ordered Sc0.5Ga0.5N (#166), with the lattice vectors of ScInN2 by GGA-PBEsol → calculated electronic band gap 0.7 eV
zinc-blende BeS, +3% uniaxial deformation along [111] by GW (G0W0@PBE) → calculated electronic band gap 4.4 eV [lab value: unstrained BeS (F-43m): band gap = 5.5 eV]
Al4NbRu5 (P4/m), +4.5% shear strain between [110] and [001] by GGA-PBEsol → calculated electronic band gap 0.0 eV
NaSbAsF7 (#1) by GW (G0W0@r2SCAN) → calculated electronic band gap 7.9 eV
rock-salt SrS by DD-r2SCANH with spin-orbit coupling → calculated electronic band gap 4.3 eV [lab value: band gap = 4.1 eV (298 K)]
La3Mn2Fe3O12 (R3) by r²SCAN → calculated electronic band gap 1.4 eV
PbPtF6 (R-3) by DD-r2SCANH with spin-orbit coupling → calculated electronic band gap 5.5 eV
ordered Mg0.5Zn0.5S0.5Se0.5 (#156), (11-20) surface, thickness t = 4.0 Å by PBE0@PBE → calculated electronic band gap 4.9 eV